Calculated properties

compound	symmetry	theory	remark	result
2H-CuYO2	P6_3/mmc, No. 194	HSE06	-	unit cell volume (8 atoms) 122.6 Å³
orthorhombic Hf2CeN4	Cmcm, No. 63	r²SCAN	-	cell volume (Z = 4) 360.6 Å³
orthorhombic Pt3HfSc2	Immm, No. 71	r2SCAN+SOC	-	volume of the conventional unit cell (12 atoms) 222.6 Å³; volume per atom 18.55 Å³
GeSe2	Fdd2	SevenNet-0 (machine-learned potential)	doubtful: it relaxed to a cell whose proportions differ from the given one's by over 8%	cell volume 2583 Å³; number of atoms in the cell 72